Computed values

Ba$_4$Hf$_3$TiO$_{12}$ (barium hafnium titanium oxide) (Amm2) by r²SCAN (remark: signs depend on the cell's orientation) -> ionic contribution to the Pockels coefficient r$_{51}$ 4.37 pm/V, ionic contribution to the Pockels coefficient r$_{33}$ 2.96 pm/V, ionic contribution to the Pockels coefficient r$_{13}$ 1.77 pm/V, ionic contribution to the Pockels coefficient r$_{42}$ 1.69 pm/V, ionic contribution to the Pockels coefficient r$_{23}$ 1.32 pm/V